Computed values

Crystal & Symmetry & Functional & Result & measured \\
\hline
rhombohedral RbLaS2 & R-3m, #166 & PET-OMAD-S (machine-learned potential) & wavenumber of the lowest-lying optical phonon at the Brillouin zone centre (negative if imaginary) 68.99 cm-1; linear CTE α_avg (300 K) 21.38 ×10⁻⁶ K⁻¹; α_⊥c(300 K) 17.34 ×10⁻⁶ K⁻¹; linear thermal expansion coefficient parallel to the c axis at 300 K 29.45 ×10⁻⁶ K⁻¹; macroscopic Grüneisen parameter at 300 K 1.538; Cp (300 K) 99.16 J/(mol K) & - \\
perovskite potassium magnesium trifluoride (KMgF3) & - & PBEsol & wavenumber of the lowest-lying optical phonon at the Brillouin zone centre (negative if imaginary) 143.7 cm-1; linear CTE α_avg (300 K) 18.53 ×10⁻⁶ K⁻¹; macroscopic Grüneisen parameter at 300 K 1.434; Cp (300 K) 110.65 J/(mol K); third-law entropy at 298.15 K 124.45 J/(mol K) & Grüneisen parameter 1.83 (thermodynamic, from αK_T/ρC_V) \\